Simulation summary

Within r2SCAN+rVV10, AlNbCl$_8$ (Cmcm, no. 63) is found to have a magnetic moment of 0.00 μB/formula unit.

Within HSE06+D3, GaPHI (P3m1) is found to have a magnetic moment of 0.00 μB/formula unit.

AgTiO$_3$ (P-1, no. 2) was studied in r²SCAN, where its magnetic moment equals 0.00 μB/formula unit.

Mn$_2$Cu$_3$Au$_4$ (C2/m, no. 12) was studied in r²SCAN, where its magnetic moment equals 8.65 μB/formula unit.

Within GGA-PBEsol, CoNiO$_2$ (P4/mmm, no. 123) (remark: not the ground state) is found to have a magnetic moment of 3.40 μB/formula unit.

Within r²SCAN, Lu2Sc4ReN8 (C2/m) is found to have a magnetic moment of 0.00 μB/formula unit.

Cr$_2$Pt$_4$NiPd (I4/mmm, no. 139) was studied in HSE03 (remark: another spin order may be lower), where its magnetic moment equals 8.68 μB/formula unit.

BaCu2VS4 (I222) was studied in WC (remark: another spin order may be lower), where its magnetic moment equals 1.00 μB/formula unit.

Bi$_2$CuInO$_6$ (P-1, no. 2) was studied in HSE06+D3, where its magnetic moment equals 0.00 μB/formula unit.

Within HSE, CsCeS$_2$ (R-3m, no. 166) is found to have a magnetic moment of 1.0 μB/formula unit.

Sr$_3$H$_4$(BH$_4$)$_2$ (C2/c, no. 15) was studied in r²SCAN, where its magnetic moment equals 0.00 μB/formula unit.

Within r2SCAN+D4, GaCH$_3$Cl$_2$ (C2/m, no. 12) is found to have a magnetic moment of 0.00 μB/formula unit.

Fe2CoMnB4 (Pm) was studied in GGA-PBEsol (remark: other calculations of this phase find no net moment), where its magnetic moment equals 4.17 μB/formula unit.

full-Heusler Ni$_2$NbGa was studied in GGA-PBEsol, where its magnetic moment equals 0.00 μB/formula unit.

Within r²SCAN, AgCuO$_2$ (P6$_3$/mmc, no. 194) is found to have a magnetic moment of 0.00 μB/formula unit.

Within HISS, Pd$_2$Ni (Immm, no. 71) is found to have a magnetic moment of 1.74 μB/formula unit.

cupric chromate (Cmcm, no. 63) was studied in GGA-PBEsol (remark: other calculations of this phase find no net moment), where its magnetic moment equals 0.99 μB/formula unit.

Within r2SCAN+rVV10, CuInZrS3 (Cmcm) is found to have a magnetic moment of 0.00 μB/formula unit.

LaBiV2O8 (I-4m2) was studied in r²SCAN, where its magnetic moment equals 0.01 μB/formula unit.

Sc$_2$OSe$_2$ (I4/mmm, no. 139) was studied in r²SCAN, where its magnetic moment equals 0.00 μB/formula unit.

Within r2SCAN+rVV10, Li$_2$HgTe$_2$ (Fdd2, no. 43) is found to have a magnetic moment of 0.00 μB/formula unit.

LiFeWO$_4$ (P4$_3$22, no. 95) was studied in PBE+U (remark: another spin order may be lower), where its magnetic moment equals 3.00 μB/formula unit.

Within r²SCAN, Mo$_6$AgC (I4mm, no. 107) (remark: the magnetic order is undecided) is found to have a magnetic moment of 0.12 μB/formula unit.

Within r2SCAN+rVV10, In5As3S3 (Cm) is found to have a magnetic moment of 0.00 μB/formula unit.

Within r2SCANh, NaInSn2 (P212121) is found to have a magnetic moment of 0.00 μB/formula unit.

Within r2SCAN+rVV10, LaPdCu$_2$ (Pnma, no. 62) is found to have a magnetic moment of 0.00 μB/formula unit.

Within r2SCAN+U, manganese dinitrate (Pa-3, no. 205) is found to have a magnetic moment of 0.00 μB/formula unit.

LuCuTe$_2$ (P2/m, no. 10) was studied in r2SCAN+rVV10, where its magnetic moment equals 0.00 μB/formula unit.

Within r²SCAN, GdCo$_2$Ni$_4$Si$_4$ (C2/m, no. 12) is found to have a magnetic moment of 0.00 μB/formula unit.

Zr$_2$FeN (P6$_3$/mmc, no. 194) was studied in LDA, where its magnetic moment equals 0.52 μB/formula unit.

Sc2GeTe4 (C2/m) was studied in vdW-DF3-opt2, where its magnetic moment equals 0.00 μB/formula unit.

Within r²SCAN, MgCoN (P4$_2$/mmc, no. 131) is found to have a magnetic moment of 0.00 μB/formula unit.